TaNBrCl in #12
functional: r2SCAN+rVV10
total magnetic moment: 0.00 μB/formula unit

TiTaO$_4$ in #13
functional: r²SCAN
remark: the magnetic order is undecided
net magnetisation: 1.00 μB per formula unit

LaRh$_5$As$_2$ in #71
functional: r²SCAN
magnetic moment: 0.00 μB per formula unit

Mg$_{32}$Pt$_{16}$GaSn$_{15}$ in #42
functional: r²SCAN
magnetic moment: 0.00 μB per formula unit

CrTcF6 in P4/m
functional: r2SCAN+U
magnetic moment per formula unit: 0.00 μB

Ca$_2$Ag$_3$TaO$_6$ in #12
functional: r²SCAN
net moment m per formula unit: 0.00 μB

WMoRuCo$_3$ in #160
functional: MGGAC
remark: another spin order may be lower
total magnetic moment: 5.54 μB/formula unit

VC in P-6m2
functional: OFR2
remark: another spin order may be lower
magnetic moment: 0.74 μB per formula unit

CsCoF$_3$ in #166
functional: r²SCAN
magnetic moment per formula unit: 0.00 μB

germanium arsenide in #63
functional: r²SCAN
net magnetic moment: 0.00 μB per formula unit

Ti$_2$PtAu in #139
functional: r²SCAN
net moment: 0.00 μB/formula unit

ZnNiPuO6 in C2/c
functional: r2SCAN+U
total magnetic moment: 0.00 μB/formula unit

LiRhS$_2$ in #166
functional: r²SCAN
magnetic moment per formula unit: 0.00 μB

AlCr4Te8 in F-43m
functional: r2SCAN+rVV10
magnetic moment: 11.20 μB/formula unit

LaIr4Sb12 in Im-3
functional: r2SCAN+rVV10
magnetic moment: 0.00 μB/formula unit

CoPdGe in #129
functional: PBEsol
net moment m per formula unit: 0.48 μB

LiZnSb in F-43m
functional: HSE06
magnetic moment per formula unit: 0.00 μB

lithium calcium phosphate in #82
functional: r²SCAN
net moment m per formula unit: 0.00 μB

NaOH·H$_2$O in #12
functional: r2SCAN+rVV10
net moment per formula unit: 0.00 μB

Pb$_3$BiNiNb$_3$O$_{13}$ in #144
functional: r²SCAN
net magnetisation: 0.00 μB per formula unit

Ni$_2$Ru$_2$Co$_4$Si$_3$Ge in #6
functional: r²SCAN
remark: another spin order may be lower
total spin moment: 5.01 μB/formula unit

Na$_2$FeO$_3$ in #36
functional: PBE0
net moment per formula unit: 0.00 μB

Ta2VNi3 in P63/mmc
functional: r²SCAN
magnetic moment per formula unit: 1.03 μB

Co$_8$Ga in #139
functional: HSE06
magnetic moment: 14.02 μB/formula unit

Ni3RhPd in P-1
functional: r²SCAN
net moment m per formula unit: 3.78 μB

La$_2$BiH$_3$ in #140
functional: r2SCANh
magnetic moment: 0.00 μB per formula unit

full-Heusler TiMn$_2$Al
functional: PBEsol
total magnetic moment: 2.94 μB per formula unit

CrTa$_{16}$Mo$_7$O$_{48}$ in #2
functional: r2SCAN+U
remark: the magnetic order is undecided
magnetic moment: 6.00 μB/formula unit

Sc$_2$IrO$_5$ in #9
functional: r²SCAN
remark: the magnetic order is undecided
net moment: 0.38 μB/formula unit

SrEuI4 in P2/m
functional: r2SCAN+rVV10
total spin moment: 7.00 μB/formula unit

gadolinium vanadate in #88
functional: HSEsol
remark: other calculations of this phase find no net moment
net moment: 7.00 μB/formula unit

RbTlNiBr4 in P21/m
functional: r2SCAN+U+rVV10
magnetic moment: 0.00 μB/formula unit